Simulation summary

Formula & Symmetry & Functional & Result \\
\hline
CsAgMoCl6 & P312 & r²SCAN+U+rVV10 & field gradient Vzz (Mo) 13.9 ×10²¹ V/m²; field gradient's asymmetry (Mo) 0.00; quadrupole coupling size (Mo) 7.40 MHz; highest NQR line (Mo) 2.22 MHz; field gradient Vzz (Cl) 10.9 ×10²¹ V/m²; field gradient's asymmetry (Cl) 0.67 \\
TaNb3Ru2 & Cmmm & r2SCAN & field gradient Vzz (Ta) -21.7 ×10²¹ V/m²; field gradient's asymmetry (Ta) 0.27; quadrupole coupling size (Ta) 1663 MHz; highest NQR line (Ta) 354 MHz; field gradient Vzz (Ru) 4.42 ×10²¹ V/m²; field gradient's asymmetry (Ru) 0.17 \\
Ca2TaPt3Si4 & P-4m2 & r2SCAN & field gradient Vzz (Ca) 0.95 ×10²¹ V/m²; field gradient's asymmetry (Ca) 0.69; quadrupole coupling size (Ca) 0.942 MHz; highest NQR line (Ca) 0.192 MHz; field gradient's asymmetry (Ta) 0.00 \\
Ni3Pd & I4/mmm & r2SCAN & field gradient Vzz (Pd) -0.56 ×10²¹ V/m²; field gradient's asymmetry (Pd) 0.00; quadrupole coupling size (Pd) 8.89 MHz; highest NQR line (Pd) 2.67 MHz \\
Na5GaPb2 & P21/m & r2SCAN & field gradient Vzz (Ga) -13.9 ×10²¹ V/m²; field gradient's asymmetry (Ga) 0.06; quadrupole coupling size (Ga) 57.6 MHz; highest NQR line (Ga) 28.8 MHz \\
Yb2GaPO6 & I4/m & r2SCAN & field gradient Vzz (Ga) 1.66 ×10²¹ V/m²; field gradient's asymmetry (Ga) 0.00; quadrupole coupling size (Ga) 6.85 MHz; highest NQR line (Ga) 3.42 MHz; field gradient Vzz (P) 0.58 ×10²¹ V/m²; field gradient's asymmetry (P) 0.00 \\
KAg3F4 & Pm-3n & r2SCAN & field gradient Vzz (K) 0.00 ×10²¹ V/m²; field gradient Vzz (Ag) 21.4 ×10²¹ V/m²; field gradient's asymmetry (Ag) 0.00; field gradient Vzz (F) -5.59 ×10²¹ V/m²; field gradient's asymmetry (F) 0.00 \\
Rh5Cu2SiB2 & P4/mbm & r2SCAN & field gradient Vzz (Cu) 0.32 ×10²¹ V/m²; field gradient's asymmetry (Cu) 0.88; quadrupole coupling size (Cu) 1.68 MHz; highest NQR line (Cu) 0.943 MHz; field gradient Vzz (Si) 2.75 ×10²¹ V/m²; field gradient's asymmetry (Si) 0.00 \\
La2ScPt3Al4 & P-4m2 & r2SCAN & field gradient Vzz (La) 10.6 ×10²¹ V/m²; field gradient's asymmetry (La) 0.76; quadrupole coupling size (La) 52.8 MHz; highest NQR line (La) 10.6 MHz; field gradient Vzz (Sc) 0.54 ×10²¹ V/m²; field gradient's asymmetry (Sc) 0.00 \\
NASICON-type Na4Fe2(PO4)3 & - & r²SCAN+U & field gradient Vzz (Fe) -8.43 ×10²¹ V/m²; field gradient's asymmetry (Fe) 0.00; field gradient Vzz (P) 0.70 ×10²¹ V/m²; field gradient's asymmetry (P) 0.18 \\
RbNbOBr4 & C2 & r²SCAN+rVV10 & field gradient Vzz (Rb) 2.35 ×10²¹ V/m²; field gradient's asymmetry (Rb) 0.62; quadrupole coupling size (Rb) 7.57 MHz; highest NQR line (Rb) 4.02 MHz; field gradient Vzz (Nb) -12.9 ×10²¹ V/m²; field gradient's asymmetry (Nb) 0.19 \\
NaLiHg2Cl6 & R-3 & r²SCAN+rVV10 & field gradient Vzz (Na) 0.103 ×10²¹ V/m²; field gradient's asymmetry (Na) 0.00; quadrupole coupling size (Na) 0.258 MHz; highest NQR line (Na) 0.129 MHz; field gradient Vzz (Li) 0.00 ×10²¹ V/m²; field gradient Vzz (Cl) 16.2 ×10²¹ V/m² \\
La4RuIn2 & P21/m & r2SCAN & field gradient Vzz (Ru) 16.7 ×10²¹ V/m²; field gradient's asymmetry (Ru) 0.47; quadrupole coupling size (Ru) 185 MHz; highest NQR line (Ru) 53.4 MHz \\
MgCd2Se2S & Cmc21 & r²SCAN+rVV10 & field gradient Vzz (Se) -6.81 ×10²¹ V/m²; field gradient's asymmetry (Se) 0.14; field gradient Vzz (S) -3.30 ×10²¹ V/m²; field gradient's asymmetry (S) 0.88; quadrupole coupling size (S) 5.53 MHz; highest NQR line (S) 3.11 MHz \\
V2MnNiIr2Al2 & P-4m2 & r2SCAN & field gradient Vzz (V) -1.22 ×10²¹ V/m²; field gradient's asymmetry (V) 0.36; quadrupole coupling size (V) 1.53 MHz; highest NQR line (V) 0.325 MHz; field gradient Vzz (Mn) -0.72 ×10²¹ V/m²; field gradient's asymmetry (Mn) 0.00 \\
C11H10AgF3N6O3S & P-1 & r²SCAN+rVV10 & field gradient Vzz (Ag) -12.6 ×10²¹ V/m²; field gradient's asymmetry (Ag) 0.49; field gradient Vzz (S) 2.67 ×10²¹ V/m²; field gradient's asymmetry (S) 0.23; quadrupole coupling size (S) 4.48 MHz; highest NQR line (S) 2.26 MHz \\
LiIn2CrCl6 & Fm-3m & r²SCAN+U & field gradient Vzz (Li) 0.00 ×10²¹ V/m²; field gradient Vzz (In) 0.00 ×10²¹ V/m²; field gradient Vzz (Cr) 0.00 ×10²¹ V/m²; field gradient Vzz (Cl) 11.7 ×10²¹ V/m²; field gradient's asymmetry (Cl) 0.00; quadrupole coupling size (Cl) 23.1 MHz \\
BaY4Al5 & P4/mmm & r2SCAN & field gradient Vzz (Ba) -11.5 ×10²¹ V/m²; field gradient's asymmetry (Ba) 0.00; quadrupole coupling size (Ba) 65.7 MHz; highest NQR line (Ba) 32.8 MHz \\
RbPbScF6 & Imma & r2SCAN & field gradient Vzz (Rb) 2.28 ×10²¹ V/m²; field gradient's asymmetry (Rb) 0.60; quadrupole coupling size (Rb) 7.37 MHz; highest NQR line (Rb) 3.90 MHz; field gradient Vzz (Pb) -23.5 ×10²¹ V/m²; field gradient's asymmetry (Pb) 0.84 \\
TiNb3In2C2 & P3m1 & r2SCAN & field gradient Vzz (Ti) 2.16 ×10²¹ V/m²; field gradient's asymmetry (Ti) 0.00; quadrupole coupling size (Ti) 12.9 MHz; highest NQR line (Ti) 2.77 MHz \\
LuOCl & R-3m & r²SCAN+rVV10 & field gradient Vzz (Lu) 4.59 ×10²¹ V/m²; field gradient's asymmetry (Lu) 0.00; quadrupole coupling size (Lu) 387 MHz; highest NQR line (Lu) 83.0 MHz; field gradient Vzz (O) -1.63 ×10²¹ V/m²; field gradient's asymmetry (O) 0.00 \\
Y6TeSe3S2 & C2/m & r2SCAN & field gradient Vzz (Te) 4.55 ×10²¹ V/m²; field gradient's asymmetry (Te) 0.14; field gradient Vzz (S) -0.65 ×10²¹ V/m²; field gradient's asymmetry (S) 0.20; quadrupole coupling size (S) 1.09 MHz; highest NQR line (S) 0.548 MHz \\
Sr2SnN2 & Cmce & r2SCAN & field gradient Vzz (Sn) 22.2 ×10²¹ V/m²; field gradient's asymmetry (Sn) 0.27 \\
K3NaBe2H8 & P-3m1 & r2SCAN & field gradient Vzz (Na) -0.075 ×10²¹ V/m²; field gradient's asymmetry (Na) 0.00; quadrupole coupling size (Na) 0.190 MHz; highest NQR line (Na) 0.095 MHz; field gradient Vzz (Be) -0.23 ×10²¹ V/m²; field gradient's asymmetry (Be) 0.00 \\